Simulation summary

Q: What does r2SCAN+rVV10 give for In2BaTe2S2 in #66?
A: The cell volume is 933.2 Å³ and the number of atoms in the cell is 28.